DFT results

GaHf3 [Pm-3m]; DFT-r2SCAN; density of states at the Fermi level with spin-orbit coupling 0.75 per eV per atom
CuPt12Co3 [P4/mmm]; DFT-r2SCAN; density of states at the Fermi level with spin-orbit coupling 0.85 per eV per atom; spin-orbit-corrected cohesive energy E_coh 5.09 eV per atom
IrRu3V4 [Pmmm]; DFT-r2SCAN; density of states at the Fermi level with spin-orbit coupling 1.09 per eV per atom; spin-orbit-corrected cohesive energy E_coh 5.73 eV per atom
Au2LaAs2 [I4/mmm]; DFT-r2SCAN; density of states at the Fermi level with spin-orbit coupling 0.41 per eV per atom
PtCo2Sc5 [I4/mcm]; DFT-r2SCAN; density of states at the Fermi level with spin-orbit coupling 0.79 per eV per atom; spin-orbit-corrected cohesive energy E_coh 4.80 eV per atom
CaAu2Ga [R-3m]; DFT-r2SCAN; density of states at the Fermi level with spin-orbit coupling 0.40 per eV per atom
AuAgBr3 [P-1]; r2SCAN+rVV10; density of states at the Fermi level with spin-orbit coupling 0.23 per eV per atom
KHg2F7 [Cmmm]; DFT-r2SCAN; density of states at the Fermi level with spin-orbit coupling 0.28 per eV per atom
Sn2PbAs2 [R-3m]; r2SCAN+rVV10; density of states at the Fermi level with spin-orbit coupling 0.30 per eV per atom
Sr2Pd4Ge3Bi [P-4m2]; DFT-r2SCAN; density of states at the Fermi level with spin-orbit coupling 0.45 per eV per atom
Ni6Sc12Te [Im-3]; DFT-r2SCAN; density of states at the Fermi level with spin-orbit coupling 0.74 per eV per atom
Sc6HfS8 [Fm-3m]; DFT-r2SCAN; density of states at the Fermi level with spin-orbit coupling 0.48 per eV per atom; spin-orbit-corrected cohesive energy E_coh 5.66 eV per atom
CoYbCsS3 [Cmcm]; r2SCAN+rVV10; density of states at the Fermi level with spin-orbit coupling 0.54 per eV per atom